Computed values

KYIn2I3Cl3 in P1 was studied in HSE06 hybrid DFT, where its unit-cell volume equals 403.9 Å³, its number of formula units Z equals 1 and its volume per atom equals 40.39 Å³.
Within revPBE+D3(BJ), Cd2PbSSe2 in I-4m2 is found to have a unit-cell volume (Z = 2) of 370.1 Å³.
Within HSE06 hybrid DFT, Sc2V2O7 in C2/m is found to have a unit-cell volume of 278.0 Å³ and a number of formula units Z of 2.
Ti4Nb4Zn in I4/mmm was studied in r2SCAN meta-GGA, where its unit-cell volume equals 305.1 Å³ and its number of atoms in the cell equals 18.